Computed values

crystal	space group	theory	result
NaICl₂	P6₃/mmc, No. 194	r2SCAN+SOC	unit cell volume (8 atoms) 256.4 Å³
tin lead silicide (Sn₂Pb₇Si)	Cm, No. 8	PET-OMAD-S (machine-learned potential)	conventional cell volume 749.0 Å³; number of formula units Z 2
GaAl2P3	P3m1	DFT (LDA)	cell volume V 119.5 Å³; number of formula units Z 1
La₆As₂PSb₃	C2/m, No. 12	DFT-PBEsol	volume of the conventional unit cell 734.4 Å³; number of formula units Z 2; volume per atom 30.60 Å³
C₃H₂₀N₄O₁₀	Fmm2, No. 42	rVV10	conventional cell volume 1190 Å³; number of formula units Z 4
Pd-Tl compound PdTl₆	P4/mmm, No. 123	MACE-MPA-0 (machine-learned potential)	unit-cell volume 203.9 Å³; number of atoms in the cell 7
TaMnZn	Ama2	DFT-r2SCAN	volume of the conventional unit cell (24 atoms) 330.2 Å³
Zr-Ir-Ag-Al compound ZrIrAgAl	F4̄3m, No. 216	SevenNet-l3i5 (machine-learned potential)	cell volume (16 atoms) 269.2 Å³
indium gallium aluminum nitride (InGaAl₂N₄)	R3m, No. 160	DFT-PBE	unit-cell volume (hexagonal axes) 293.1 Å³; number of formula units Z 3
K2O6IBr	Cm	DFT-PBEsol	volume of the conventional unit cell (20 atoms) 337.4 Å³
Ta3NbW2Ru2	Pmm2	DFT-r2SCAN	volume of the unit cell 130.3 Å³; number of formula units Z 1; volume per atom 16.28 Å³
Ru-Ni-Cu compound Ru₂Ni₂Cu₃	R3m, No. 160	DFT-r2SCAN	unit cell volume (hexagonal axes, Z = 3) 250.9 Å³